According to HSE06, anti-Ruddlesden–Popper Ba4As2O has a theoretical electronic band gap of 1.26 eV. At the HSE06 level, CaZnO2 (No. 166) shows a theoretical electronic band gap of 3.79 eV. According to HSE06, LiBiIn2O6 (No. 146) has a theoretical electronic band gap of 2.44 eV. At the HSE06 level, Cs3TlIn2O6 (No. 12) shows a theoretical electronic band gap of 2.79 eV. According to HSE06, AcReH9 (No. 194) has a theoretical electronic band gap of 0.00 eV. At the HSE06 level, the (010) surface plane of ordered MoP1.5As0.5 (No. 8) (4.7 Å film) shows a theoretical electronic band gap of 0.00 eV. According to MS1, KYTe4 (No. 125) has a theoretical electronic band gap of 0.34 eV. At the HSE06 level, Pt2Cu5Ni (No. 139) (-1% biaxial strain in the (100) plane) shows a theoretical electronic band gap of 0.00 eV. According to HSE06, YCuOSe (No. 129) has a theoretical electronic band gap of 2.43 eV. Measurements on YCuOSe (P4/nmm) find an optical gap of 2.58 eV (tetragonal, powder, direct, diffuse reflection). According to r2SCAN, Sr2HCl2F (No. 129) has a theoretical electronic band gap of 4.60 eV. At the HSE06 level, PdAu2SiSe4 (No. 72) shows a theoretical electronic band gap of 1.42 eV. According to r2SCAN, YbAu (No. 62) has a theoretical electronic band gap of 0.00 eV. According to HSE06, the (010) surface plane of Ca2MnBiO6 (No. 12) (8.3 Å film) (remark: not the ground state) has a theoretical electronic band gap of 0.00 eV. At the HISS+SOC level, BaPdAgCd (No. 160) (on the lattice of BaPdAgIn) shows a theoretical electronic band gap of 0.00 eV. At the HSE06 level, LiLa2CrO6 (No. 2) shows a theoretical electronic band gap of 2.30 eV. According to HSE06, Sr3Sc2O5Se (No. 123) has a theoretical electronic band gap of 4.23 eV.